DFT results

- Zn₃(TeO₃)₂Cl₂ (C2/m): HSE06 calculated VBM–CBM gap 4.08 eV
- BaSi₆N₈O (Imm2), external pressure of 9 GPa: B3LYP calculated VBM–CBM gap 6.18 eV
- MgBe₃Se₄ (P4̄3m): B1WC calculated VBM–CBM gap 3.57 eV
- Na14Mg2S9 (P-3): HSE06 calculated VBM–CBM gap 3.59 eV
- CuN₃ (I4₁/amd): HSE06 calculated VBM–CBM gap 2.04 eV [experiment: CuN3 (I41/a): band gap = 4.17 eV]
- PbRuO₃ (Pnma), external pressure of 8 GPa: HSE12 calculated VBM–CBM gap 0.00 eV
- FrRbKNaOBr₂ (Imm2): DD-PBE0 calculated VBM–CBM gap 4.05 eV
- LiCe3Pa3S8 (R-3m): HSE06 calculated VBM–CBM gap 0.00 eV
- Ba₄ZrAs₄ (P2₁/c): r2SCAN calculated VBM–CBM gap 1.26 eV
- LuScHf₂Ge₈ (Cm): PBEsol calculated VBM–CBM gap 0.00 eV
- Ge₆SiO₈ (F4̄3m), cell parameters taken from Sn₆SiO₈: sX-LDA calculated VBM–CBM gap 3.40 eV
- MgTa (Cmme): r2SCAN calculated VBM–CBM gap 0.00 eV
- Pb2ReF8 (P-1): r2SCAN+rVV10 calculated VBM–CBM gap 2.55 eV
- TiRh2Al (Fm-3m): r2SCAN+SOC calculated VBM–CBM gap 0.00 eV
- VRu₃ (P6₃/mmc), (101̄0) surface plane, 9.3 Å slab: PBEsol calculated VBM–CBM gap 0.00 eV
- ordered Mg₀.₅Zn₀.₅BeSe₂ (P4̄2m): DD-RSH-CAM calculated VBM–CBM gap 4.13 eV